Calculated properties

Ba8Rh2Ir [No. 12]; r²SCAN+rVV10; EFG V_zz (Rh) -5.14 ×10²¹ V/m²
Y3Rh9Zn3Si2 [No. 189]; DFT (r2SCAN); EFG V_zz (Si) -1.19 ×10²¹ V/m²; asymmetry parameter of the electric field gradient at Si 0.00
Li3Ca2TaO6 [No. 12]; DFT (r2SCAN); EFG V_zz (Ca) 2.35 ×10²¹ V/m²; asymmetry parameter of the electric field gradient at Ca 0.14; Ca quadrupolar coupling constant C_Q (absolute value) 2.32 MHz; highest ν_NQR(Ca) 0.496 MHz; EFG V_zz (Ta) 4.01 ×10²¹ V/m²; asymmetry parameter of the electric field gradient at Ta 0.85
La2NiIr4P3 [No. 115]; DFT (r2SCAN); EFG V_zz (La) -2.16 ×10²¹ V/m²; La quadrupolar coupling constant C_Q (absolute value) 10.8 MHz; highest ν_NQR(La) 2.31 MHz; EFG V_zz (Ni) -1.21 ×10²¹ V/m²; asymmetry parameter of the electric field gradient at Ni 0.00
Sr2MgRh2 [No. 71]; DFT (r2SCAN); EFG V_zz (Sr) -5.90 ×10²¹ V/m²; asymmetry parameter of the electric field gradient at Sr 0.47; Sr quadrupolar coupling constant C_Q (absolute value) 43.5 MHz; highest ν_NQR(Sr) 7.13 MHz; EFG V_zz (Mg) 2.61 ×10²¹ V/m²; asymmetry parameter of the electric field gradient at Mg 0.61
AuSbCl6 [No. 2]; r²SCAN+rVV10; EFG V_zz (Sb) 17.7 ×10²¹ V/m²; asymmetry parameter of the electric field gradient at Sb 0.04; Sb quadrupolar coupling constant C_Q (absolute value) 232 MHz; highest ν_NQR(Sb) 69.5 MHz
Ti4CrAu3 [No. 123]; DFT (r2SCAN); EFG V_zz (Cr) 4.47 ×10²¹ V/m²; asymmetry parameter of the electric field gradient at Cr 0.00; Cr quadrupolar coupling constant C_Q (absolute value) 16.2 MHz; highest ν_NQR(Cr) 8.11 MHz
Ta6W3Mo [No. 11]; DFT (r2SCAN); EFG V_zz (Mo) 0.69 ×10²¹ V/m²; asymmetry parameter of the electric field gradient at Mo 0.71; Mo quadrupolar coupling constant C_Q (absolute value) 0.370 MHz; highest ν_NQR(Mo) 0.103 MHz
LaPd2GaSi [No. 129]; DFT (r2SCAN); EFG V_zz (La) 6.24 ×10²¹ V/m²; asymmetry parameter of the electric field gradient at La 0.00; La quadrupolar coupling constant C_Q (absolute value) 31.1 MHz; highest ν_NQR(La) 6.66 MHz; EFG V_zz (Ga) -3.09 ×10²¹ V/m²; asymmetry parameter of the electric field gradient at Ga 0.00
ThBiSb [No. 129]; r²SCAN+rVV10; EFG V_zz (Th) 7.35 ×10²¹ V/m²; asymmetry parameter of the electric field gradient at Th 0.00; Th quadrupolar coupling constant C_Q (absolute value) 553 MHz; highest ν_NQR(Th) 166 MHz; EFG V_zz (Bi) -68.3 ×10²¹ V/m²; asymmetry parameter of the electric field gradient at Bi 0.00
C8H16CuF6N4O4 [No. 15]; r²SCAN+rVV10; EFG V_zz (Cu) -6.39 ×10²¹ V/m²; asymmetry parameter of the electric field gradient at Cu 0.17; Cu quadrupolar coupling constant C_Q (absolute value) 34.0 MHz; highest ν_NQR(Cu) 17.1 MHz
MnPt3Ga [C2/c]; DFT (r2SCAN); EFG V_zz (Mn) -2.26 ×10²¹ V/m²; asymmetry parameter of the electric field gradient at Mn 0.36; Mn quadrupolar coupling constant C_Q (absolute value) 18.0 MHz; highest ν_NQR(Mn) 5.28 MHz; EFG V_zz (Ga) -2.62 ×10²¹ V/m²; asymmetry parameter of the electric field gradient at Ga 0.85
FeTiSbO6 [P-31c]; r²SCAN+U; EFG V_zz (Sb) 3.99 ×10²¹ V/m²; asymmetry parameter of the electric field gradient at Sb 0.00; Sb quadrupolar coupling constant C_Q (absolute value) 52.3 MHz; highest ν_NQR(Sb) 15.7 MHz; EFG V_zz (O) 7.79 ×10²¹ V/m²; asymmetry parameter of the electric field gradient at O 0.93
SrIn2As [No. 38]; r²SCAN+rVV10; EFG V_zz (Sr) 6.66 ×10²¹ V/m²; asymmetry parameter of the electric field gradient at Sr 0.26; Sr quadrupolar coupling constant C_Q (absolute value) 49.1 MHz; highest ν_NQR(Sr) 8.14 MHz; EFG V_zz (As) 15.8 ×10²¹ V/m²; asymmetry parameter of the electric field gradient at As 0.81
Ra2HgSb2 [Ibam]; r²SCAN+rVV10; EFG V_zz (Ra) 9.38 ×10²¹ V/m²; asymmetry parameter of the electric field gradient at Ra 0.89; EFG V_zz (Sb) -23.2 ×10²¹ V/m²; asymmetry parameter of the electric field gradient at Sb 0.17; Sb quadrupolar coupling constant C_Q (absolute value) 304 MHz; highest ν_NQR(Sb) 90.7 MHz
Rb4RhAsCl12 [P4/mmm]; r²SCAN+rVV10; EFG V_zz (Rb) -1.07 ×10²¹ V/m²; asymmetry parameter of the electric field gradient at Rb 0.52; Rb quadrupolar coupling constant C_Q (absolute value) 3.44 MHz; highest ν_NQR(Rb) 1.80 MHz; EFG V_zz (Rh) -3.53 ×10²¹ V/m²; asymmetry parameter of the electric field gradient at Rh 0.00
Ag4Br5Cl2 [P-1]; r²SCAN+rVV10; EFG V_zz (Cl) 13.6 ×10²¹ V/m²; asymmetry parameter of the electric field gradient at Cl 0.80; Cl quadrupolar coupling constant C_Q (absolute value) 26.9 MHz; highest ν_NQR(Cl) 14.8 MHz
BaCoWO6 [No. 5]; r²SCAN+U; EFG V_zz (Ba) -9.93 ×10²¹ V/m²; asymmetry parameter of the electric field gradient at Ba 0.06; Ba quadrupolar coupling constant C_Q (absolute value) 56.6 MHz; highest ν_NQR(Ba) 28.3 MHz; EFG V_zz (Co) -12.7 ×10²¹ V/m²; asymmetry parameter of the electric field gradient at Co 0.58
SrMg2CrN4 [No. 31]; DFT (r2SCAN); EFG V_zz (Sr) 4.78 ×10²¹ V/m²; asymmetry parameter of the electric field gradient at Sr 0.17; Sr quadrupolar coupling constant C_Q (absolute value) 35.3 MHz; highest ν_NQR(Sr) 5.87 MHz; EFG V_zz (Mg) 1.14 ×10²¹ V/m²; asymmetry parameter of the electric field gradient at Mg 0.44
Ba2MgAl2Sb4 [No. 12]; r²SCAN+rVV10; EFG V_zz (Ba) -1.68 ×10²¹ V/m²; asymmetry parameter of the electric field gradient at Ba 0.07; Ba quadrupolar coupling constant C_Q (absolute value) 9.58 MHz; highest ν_NQR(Ba) 4.79 MHz; EFG V_zz (Mg) 2.28 ×10²¹ V/m²; asymmetry parameter of the electric field gradient at Mg 0.05
copper selenate [No. 11]; DFT (r2SCAN); EFG V_zz (Cu) -17.4 ×10²¹ V/m²; asymmetry parameter of the electric field gradient at Cu 0.32; Cu quadrupolar coupling constant C_Q (absolute value) 92.8 MHz; highest ν_NQR(Cu) 47.2 MHz; EFG V_zz (Se) -5.43 ×10²¹ V/m²; asymmetry parameter of the electric field gradient at Se 0.50
CoNiIr2 [I-4m2]; DFT (r2SCAN); EFG V_zz (Co) 2.05 ×10²¹ V/m²; asymmetry parameter of the electric field gradient at Co 0.28; Co quadrupolar coupling constant C_Q (absolute value) 20.8 MHz; highest ν_NQR(Co) 4.43 MHz; EFG V_zz (Ni) 0.33 ×10²¹ V/m²
Ba3Ge2P4 [No. 15]; r²SCAN+rVV10; EFG V_zz (Ge) -4.82 ×10²¹ V/m²; asymmetry parameter of the electric field gradient at Ge 0.89; Ge quadrupolar coupling constant C_Q (absolute value) 22.8 MHz; highest ν_NQR(Ge) 3.55 MHz
Y2MnFeGe2C [Cm]; DFT (r2SCAN); EFG V_zz (Mn) -5.01 ×10²¹ V/m²; asymmetry parameter of the electric field gradient at Mn 0.04; Mn quadrupolar coupling constant C_Q (absolute value) 40.0 MHz; highest ν_NQR(Mn) 12.0 MHz; EFG V_zz (Fe) 4.70 ×10²¹ V/m²; asymmetry parameter of the electric field gradient at Fe 0.93